First-principles data

tetragonal Hf3In2Ga intermetallic (space group I4mm) | DFT (r2SCAN) | energy above the convex hull of competing phases: 43 meV per atom | cohesive energy of the solid: 4.78 eV per atom | DOS at the Fermi level: 0.49 per eV per atom
orthorhombic lead magnesium oxide PbMg2O4 (space group Imma) | DFT (r2SCAN) (remark: with spin-orbit coupling) | energy above the convex hull of competing phases: 44 meV per atom
rhombohedral Co2Ge3Te3 (space group R-3) | r2SCAN+rVV10 | energy above the convex hull of competing phases: 20 meV per atom
monoclinic BaClF5 (space group P21/m) | DFT (r2SCAN) | energy above the convex hull of competing phases: 26 meV per atom